Calculated properties

Sc2PBi (#160) by PET-OMAD-S (machine-learned potential) => conventional cell volume (hexagonal axes, 12 atoms) 261.2 Å³, volume per atom 21.77 Å³
CuRuO5 (#10) by r2SCAN+rVV10 => volume of the unit cell (140 atoms) 1529 Å³
RbCsY2Se4 (#187) by r2SCAN+D3(BJ)+SOC => unit-cell volume 248.0 Å³, number of atoms in the cell 8
Au3SF2 (#71) by SevenNet-0 (machine-learned potential) => volume of the unit cell 213.7 Å³, number of formula units Z 2
L12 Ni3Si by r2SCAN meta-GGA => cell volume (Z = 1) 41.60 Å³, volume per atom 10.40 Å³
Ti6InBi (#200) by DFT (PBEsol) => volume of the unit cell (Z = 1) 141.6 Å³, volume per atom 17.70 Å³
PdSnTe (#216) by AM05 => unit cell volume (12 atoms) 286.5 Å³, volume per atom 23.87 Å³
NaFe3H6 (C2/m) by r2SCAN meta-GGA => unit cell volume 188.8 Å³, number of atoms in the cell 20
NbGaSi (#43) by r2SCAN meta-GGA => conventional cell volume 372.7 Å³, number of atoms in the cell 24, volume per atom 15.53 Å³
SnPTe3 (#148) by r2SCAN meta-GGA => cell volume V (hexagonal axes, Z = 6) 1061 Å³
CaPdAlSi2 (#119) by DFT (PBEsol) => conventional cell volume (10 atoms) 172.1 Å³
Ge9Si8 (#166) by HSE06 hybrid DFT => unit cell volume (hexagonal axes) 2523 Å³, number of atoms in the cell 102, volume per atom 24.74 Å³